- Rb6PbBr8 (space group R-3, #148): r2SCAN+rVV10 average electron effective mass 2.40 m_0